formula	symmetry	case	method	result
Rb3Zn4InF12	Im-3m	-	HSE06 hybrid DFT	calculated band gap in the presence of spin-orbit coupling 4.75 eV
Al3InC3	R-3m, rhombohedral	random mixed crystal	HSE06 hybrid DFT	calculated band gap in the presence of spin-orbit coupling 1.93 eV; calculated minimum direct energy gap 2.48 eV
In10PtSe10	Pbam, orthorhombic	-	r2SCAN+rVV10	calculated band gap in the presence of spin-orbit coupling 0.00 eV
Ta4Nb2Zn3C3	C2/c	-	r2SCAN meta-GGA	calculated band gap in the presence of spin-orbit coupling 0.00 eV
Mn5PdPt4	Pmmm	-	r2SCAN meta-GGA	calculated band gap in the presence of spin-orbit coupling 0.00 eV
LiNb0.625Ta0.375O3	R3c	random alloy	HSE06 hybrid DFT	calculated band gap in the presence of spin-orbit coupling 5.04 eV; calculated minimum direct energy gap 5.13 eV; calculated band gap bowing parameter 0.59 eV; bowing parameter with spin-orbit coupling 0.47 eV
NiSnP	P21/c	-	HSE06 hybrid DFT	calculated band gap in the presence of spin-orbit coupling 0.00 eV
ordered WMnFeGa0.5Al0.5	P-4m2, tetragonal	-	r2SCAN meta-GGA	calculated band gap in the presence of spin-orbit coupling 0.00 eV
GaIr2TiLa	I-4m2, tetragonal	-	r2SCAN meta-GGA	calculated band gap in the presence of spin-orbit coupling 0.00 eV
Au2GdKSb2	P-3m1, trigonal	-	r2SCAN+rVV10	calculated band gap in the presence of spin-orbit coupling 0.00 eV
NaCl-type scandium bismuthide	-	-	HSE06 hybrid DFT	calculated band gap in the presence of spin-orbit coupling 0.00 eV
SiAs2Te4	R-3m	-	r2SCAN+rVV10	calculated band gap in the presence of spin-orbit coupling 0.00 eV